DFT results

In2Ni3Ca (space group No. 191) was studied in DFT (r2SCAN), where its B0 equals 98 GPa.

Ag2As2O7 (space group No. 12) was studied in DFT (r2SCAN), where its B0 equals 77 GPa.

LaSn2 (space group Cmmm) was studied in DFT (r2SCAN), where its B0 equals 51 GPa.

CaMgGa2Al (space group I-4m2) was studied in DFT (r2SCAN), where its B0 equals 58 GPa.

LiBaTeF (space group P4/nmm) was studied in r²SCAN+rVV10, where its B0 equals 40 GPa.

Within DFT (r2SCAN), Fe4TaTi (space group No. 164) is found to have a B0 of 165 GPa.

Within optPBE-vdW, Y4ZnMgO8 (space group No. 216) is found to have a B0 of 117 GPa.

ZnCd2MgO4 (space group No. 74) was studied in DFT (r2SCAN), where its B0 equals 161 GPa.